DFT results

Crystal	Space group	Case	Theory	Ir isomer shift relative to Ir metal [mm/s]
Ni2IrPdAl4	#166	193Ir Mössbauer spectrum	r²SCAN	0.40
HfTi2Ir	#71	193Ir Mössbauer spectrum	r²SCAN	1.81